## orthorhombic-I hafnium dioxide (Pbca, orthorhombic), point defect N_O, site 8c at 0.13 0.71 0.37
r2SCAN with HSE06 band edges results
trap level Et − Ev (+3/+2): 1.32 eV
trap depth Ec − Et (+3/+2): 4.65 eV
acceptor ionization energy (0/−1): 2.40 eV
trap depth Ec − Et (0/−1): 3.57 eV

## HfZrO4 (HZO) (Pc, monoclinic), Mg_Hf–W_Hf, an ordered alloy
r²SCAN results
remark: the host may rearrange around Mg_Hf–W_Hf(+2)
trap level Et − Ev (+2/+1): -0.15 eV

## ZnHgSe2 (I-42d, tetragonal), point defect Li_Hg
HSE06 results
acceptor ionization energy (0/−1): 0.02 eV
trap depth Ec − Et (0/−1): 0.98 eV

## Zn5SeS4 (I-4m2, tetragonal), point defect Al_Zn, site 4e at 0 0 0.4
HSE06 results
trap level Et − Ev (+1/0): 3.01 eV
donor ionization energy (+1/0): 0.03 eV

## Sc2KF7 (Cmmm, orthorhombic), point defect F_i
DD-RSH-CAM results
trap level Et − Ev (+1/0): 2.27 eV
donor ionization energy (+1/0): 10.66 eV
acceptor ionization energy (0/−1): 4.82 eV
trap depth Ec − Et (0/−1): 8.10 eV

## MgTeO4 (P2/c, monoclinic), point defect O_i
HSE06 results
trap level Et − Ev (+1/0): 1.17 eV
donor ionization energy (+1/0): 2.44 eV

## NiCa4O6 (R-3c, rhombohedral), point defect Ni_Ca, site 6a at 0 0 0.25
HSE06 results
remark: further charges may be stable
trap level Et − Ev (+2/+1): 0.24 eV
trap depth Ec − Et (+2/+1): 2.80 eV

## parawollastonite (calcium metasilicate), point defect V_O, site 4e at 0.24 0.63 0.01
HSE06 results
trap level Et − Ev (+2/0): 3.49 eV
trap depth Ec − Et (+2/0): 3.22 eV
acceptor ionization energy (0/−1): 6.64 eV
trap depth Ec − Et (0/−1): 0.07 eV